First-principles data

amorphous Al74Hf16Lu10 oxide | r²SCAN+rVV10 (remark: a learned potential made the glass) | mass density 5.12 g cm⁻³